hexagonal antiperovskite Ba3LiN, (10-10) surface, Li termination above Ba | r2SCAN+rVV10 | average surface stress (fxx + fyy)/2 (positive in tension) 0.0 N/m
Mg3Zn3Se5Te [P3m1] | DFT (r2SCAN) | minimum optical phonon frequency ω_min at the Γ point (imaginary modes negative) 27.78 cm^-1
MgRh3V2 [#123] | PET-OMat-S (machine-learned potential) | minimum optical phonon frequency ω_min at the Γ point (imaginary modes negative) 83.92 cm^-1
BCoFeO4 warwickite [#62] | hybrid DFT (HSE06) | theoretical electronic band gap 2.18 eV